[r2SCAN+rVV10] Ac3GeSe2 (space group Immm): calculated E_gap with SO coupling = 0.00 eV
[hybrid DFT (HSE06)] Lu5O18PbY6 (space group Pm): calculated E_gap with SO coupling = 2.28 eV
[DFT (r2SCAN)] AuZnZr (space group Immm): calculated E_gap with SO coupling = 0.00 eV
[hybrid DFT (HSE06)] AuF30LiSi4Zn4 (space group P-1): calculated E_gap with SO coupling = 2.68 eV
[hybrid DFT (HSE06)] As2Bi2Pd7Sn (space group I4/mmm): calculated E_gap with SO coupling = 0.00 eV
[hybrid DFT (HSE06)] InSb0.933N0.067 (space group F-43m), configurationally random alloy: calculated E_gap with SO coupling = 0.00 eV
[DFT (r2SCAN)] Al2CoCuIr2V2 (space group P-4m2): calculated E_gap with SO coupling = 0.00 eV
[DFT (r2SCAN)] CrS4Tl2U (space group P2/m): calculated E_gap with SO coupling = 0.00 eV
[DFT (r2SCAN)] IrZr (space group Cmcm): calculated E_gap with SO coupling = 0.00 eV
[DFT (r2SCAN)] BiMgPd14 (space group P4/mmm): calculated E_gap with SO coupling = 0.00 eV
[DFT (r2SCAN)] CrIr4V3 (space group Cmmm): calculated E_gap with SO coupling = 0.00 eV
[DFT (r2SCAN)] Pd5Pt6Rh (space group Immm): calculated E_gap with SO coupling = 0.00 eV
[DFT (r2SCAN)] Au8Sb2Sn (space group P-1): calculated E_gap with SO coupling = 0.00 eV
[r2SCAN+rVV10] Cl6SbTl2 (space group Fm-3m): calculated E_gap with SO coupling = 0.00 eV
[DFT (r2SCAN)] Sc3CBi (space group Cmmm): calculated E_gap with SO coupling = 0.00 eV
[r2SCAN+rVV10] Br12Pb3Rb5 (space group P-62m): calculated E_gap with SO coupling = 0.00 eV
[DFT (r2SCAN)] RuV3W2 (space group P4/mmm): calculated E_gap with SO coupling = 0.00 eV
[DFT (r2SCAN)] Nb2BSb (space group P63/mmc): calculated E_gap with SO coupling = 0.00 eV
[hybrid DFT (HSE06)] GaP0.375As0.625 (space group P63mc), random alloy: calculated E_gap with SO coupling = 1.60 eV
[DFT (r2SCAN)] Cu4TaZn5 (space group P4/mmm): calculated E_gap with SO coupling = 0.00 eV
[hybrid DFT (HSE06)] BiNbNiSe3 (space group P21/m): calculated E_gap with SO coupling = 0.00 eV
[DFT (r2SCAN)] Ca2Ir4InSn3 (space group P-4m2): calculated E_gap with SO coupling = 0.00 eV
[r2SCAN+rVV10] SbZn (space group P-1): calculated E_gap with SO coupling = 0.00 eV; vs lab value: SbZn (Pbca): band gap 0.49 eV (single crystal)
[hybrid DFT (HSE06)] GeS2Ta (space group P6_3/mmc): calculated E_gap with SO coupling = 0.00 eV
[hybrid DFT (HSE06)] Cd0.893Mg0.107SiAs2 (space group I-42d), configurationally random alloy: calculated E_gap with SO coupling = 1.49 eV
[DFT (r2SCAN)] TaSnSb (space group Fddd): calculated E_gap with SO coupling = 0.00 eV
[DFT (r2SCAN)] Mg2Pd2Sn (space group Immm): calculated E_gap with SO coupling = 0.00 eV
[hybrid DFT (HSE06)] MoSe1.5S0.5 (space group P6_3/mmc), configurationally random alloy: calculated E_gap with SO coupling = 1.40 eV, calculated minimum direct band gap = 1.87 eV, calculated bowing parameter b of the energy gap = 0.02 eV
[DFT (r2SCAN)] CrPd2Pt5 (space group I4/mmm): calculated E_gap with SO coupling = 0.00 eV
[DFT (r2SCAN)] Sc2IrZn (space group P4/mmm): calculated E_gap with SO coupling = 0.00 eV
[DFT (r2SCAN)] Hf15O32Si (space group P1): calculated E_gap with SO coupling = 4.69 eV
[DFT (r2SCAN)] Fe8SnTi3 (space group R3m): calculated E_gap with SO coupling = 0.00 eV